Computed values

Within hybrid DFT (HSE06), Cl on O's site in amorphous HfSiO4 (remark: this method failed its lab check; a learned potential made the glass; the carrier often lies away from the defect) is found to have a standard deviation of the (0/-1) trap level above EV among sites of 0.60 eV and a standard deviation of the (+1/-1) trap level above EV among sites of 0.40 eV.